Computed values

Formula; Symmetry; Method; Heat capacity at constant volume (50 K) [J/(mol K)]; Heat capacity at constant volume (100 K) [J/(mol K)]; Heat capacity at constant volume (200 K) [J/(mol K)]; Heat capacity at constant volume (298 K) [J/(mol K)]; Heat capacity at constant volume (600 K) [J/(mol K)]; Heat capacity at constant volume (1000 K) [J/(mol K)]; measured
Ti₈C₅; #166; r2SCAN; 13; 73; 179; 238; 298; 315; -
Ca₃Mg₂Cu₂P₄; #164; r2SCAN; 48; 141; 223; 249; 267; 272; -
Cs₂CuF₄; #64; r2SCAN; 60.9; 106.4; 145.6; 159.6; 170.1; 172.9; -
Fe₂VSn; #225; r2SCAN; 18.4; 55.2; 84.4; 92.4; 98.0; 99.2; -
Sr₂CaS₃; #164; r2SCAN+rVV10; 34.8; 90.0; 129.6; 140.4; 147.0; 148.8; -
Mn₂Pt₂O₇; #227; r2SCAN+U; 28; 84; 163; 206; 253; 266; -
Ni₂FeAsO₆; #146; r2SCAN+U; 14; 58; 139; 184; 229; 242; -
ScHfTaO6; P42nm; r2SCAN; 24.3; 66.6; 134.1; 170.1; 207.9; 217.8; -
SrCu₂Ge₂; #139; r2SCAN; 43.5; 89.0; 114.0; 119.5; 123.5; 124.0; -
Ba3ZrIr2O9; P63/mmc; r2SCAN; 66; 150; 252; 303; 352; 366; -
Mg₂Ga₂Se₅; #164; r2SCAN+rVV10; 68.4; 140.4; 195.3; 210.6; 220.5; 223.2; -
LaAuOTe; #67; r2SCAN; 42.8; 67.2; 86.4; 92.8; 98.0; 99.2; -
GaPSeS₃; #1; r2SCAN; 37.2; 73.2; 112.8; 129.6; 144.0; 147.6; -
SbTeSe; #12; r2SCAN+rVV10; 39.9; 60.9; 70.5; 72.9; 74.4; 74.7; -
spinel CuCr₂S₄; -; r2SCAN; 24.5; 77.7; 135.8; 155.4; 169.4; 172.9; -
MgF₂; #141; r2SCAN; 6.6; 22.8; 48.3; 60.0; 70.5; 73.2; MgF2 (sellaite, P42/mnm): heat capacity = 62.7 J/(mol K) (298 K)